We ran HSEsol on Zn5BeSe4Br4 (P-42m) and found that its total magnetic moment is 0.00 μB per formula unit.

When PbCaS2 (No. 65) is calculated with r2SCAN+rVV10, the total magnetic moment is 0.00 μB per formula unit.

We ran WC on NiCo2Fe (No. 119) and found that its total magnetic moment is 6.40 μB per formula unit.

When Zr6Li2BCl15 (No. 139) is calculated with r2SCAN+rVV10, the total magnetic moment is 0.00 μB per formula unit.